Calculated properties

BaSrS2 (P4/mmm)
functional: r2SCAN+rVV10
unit cell volume: 120.5 Å³
number of atoms in the cell: 4

CuTaGe (I4/mmm)
functional: DFT-PBEsol
unit-cell volume: 172.8 Å³
number of atoms in the cell: 12

K2IClF2 (I4mm)
functional: DFT-HSE06
cell volume: 314.7 Å³
number of formula units Z: 2

ScAuIn5 (P4/mmm)
functional: PET-OMAD-S (machine-learned potential)
cell volume V (7 atoms): 159.8 Å³

TiSSe (P3m1)
functional: PBE+D3(BJ)
cell volume V: 57.95 Å³
number of formula units Z: 1

BaPbNb2O6 (P4/mmm)
functional: DFT (LDA)
conventional cell volume (10 atoms): 131.6 Å³
volume per atom: 13.16 Å³

hafnium titanate (P-4m2)
functional: MACE-MPA-0 (machine-learned potential)
unit cell volume (6 atoms): 64.26 Å³

Mg5SeS4 (R3m)
functional: DFT-HSE06
unit cell volume (hexagonal axes): 702.0 Å³
number of atoms in the cell: 30

ZrTiSnS6 (P3m1)
functional: r2SCAN+D3(BJ)
cell volume (9 atoms): 194.7 Å³

Cs2PbCl2At2 (I4/mmm)
functional: SCAN
volume of the conventional unit cell (14 atoms): 626.0 Å³
volume per atom: 44.71 Å³

LiGaPo2 (I-42d)
functional: r2SCAN+rVV10
volume of the unit cell (Z = 4): 518.4 Å³

BaMg2AgSi (I4mm)
functional: DFT-PBEsol
unit cell volume (10 atoms): 244.0 Å³

Rh2InAl (P4/mmm)
functional: r2SCAN+rVV10
unit-cell volume: 58.84 Å³
number of atoms in the cell: 4
volume per atom: 14.71 Å³

magnesium sulphide (P63mc)
functional: MACE-MPA-0+D3(BJ) (machine-learned potential)
unit-cell volume: 179.0 Å³
number of formula units Z: 4

Cu2GeSeS2 (Cc)
functional: HSE12s
cell volume V: 473.5 Å³
number of atoms in the cell: 24

Mg2LiIr3In2 (P-4m2)
functional: MACE-MPA-0 (machine-learned potential)
unit cell volume: 131.4 Å³
number of formula units Z: 1
volume per atom: 16.42 Å³

Bi2RuAlO6 (P4/mmm)
functional: DFT-PBE
cell volume: 118.3 Å³
number of formula units Z: 1
volume per atom: 11.83 Å³

HoRh2 (Fd-3m)
functional: r2SCAN+D3
unit-cell volume (Z = 8): 409.4 Å³

BiRhO3 (R-3)
functional: DFT-r2SCAN
unit cell volume (hexagonal axes, 30 atoms): 456.3 Å³

YAcO3 (Pnma)
functional: PBE0
unit cell volume: 317.8 Å³
number of formula units Z: 4
volume per atom: 15.89 Å³

CuTa16Mo7O48 (P1)
functional: r2SCAN+U
conventional cell volume (Z = 1): 856.8 Å³

La2ZnO4 (I4/mmm)
functional: DFT-HSE06
unit cell volume (Z = 2): 204.2 Å³
volume per atom: 14.58 Å³

Bi6WO12 (R-3)
functional: r2SCAN+rVV10
unit cell volume (hexagonal axes): 866.4 Å³
number of formula units Z: 3

B1 scandium mononitride
functional: SCAN
unit cell volume (Z = 4): 91.20 Å³
volume per atom: 11.40 Å³

Hg3W2O9 (P21/m)
functional: DFT-HSE06
cell volume V: 588.0 Å³
number of formula units Z: 2
volume per atom: 21.00 Å³

W2RuNi (P4/mmm)
functional: r2SCAN+rVV10
cell volume (4 atoms): 55.10 Å³

vacancy-ordered double perovskite cesium hexabromotellurate (Fm-3m)
functional: DFT-PBEsol
cell volume V (36 atoms): 1286 Å³

Pd5Al (P4/mmm)
functional: DFT-r2SCAN
cell volume V: 87.83 Å³
number of atoms in the cell: 6
volume per atom: 14.64 Å³

NbW5 (P-1)
functional: DFT-PBEsol
unit-cell volume: 95.67 Å³
number of formula units Z: 1
volume per atom: 15.94 Å³

Hf3Ga2 (P4/mbm)
functional: DFT-r2SCAN
unit cell volume (Z = 2): 191.1 Å³

La3NbO7 (Cmcm)
functional: DFT-PBEsol
cell volume (44 atoms): 642.4 Å³

CsBa6HfRu4O18 (R3m)
functional: r2SCAN+rVV10
unit cell volume (hexagonal axes): 1427 Å³
number of formula units Z: 3